Simulation summary

Cs2Rb2OBr2 [No. 139] | MACE-MPA-0 (machine-learned potential) | elastic constant C11 21.48 GPa | elastic constant C12 4.57 GPa | elastic constant C13 3.22 GPa | elastic constant C33 12.88 GPa | elastic constant C44 -0.16 GPa | largest normal-mode wavenumber at the simulation cell's Brillouin-zone center 224.5 cm-1
KLi2F3 [I4/mmm] | PBEsol (remark: doubtful: the cell is unstable against strain in DFT) | elastic constant C11 50.70 GPa | elastic constant C12 102.9 GPa | elastic constant C13 14.38 GPa | elastic constant C33 87.75 GPa | elastic constant C44 17.58 GPa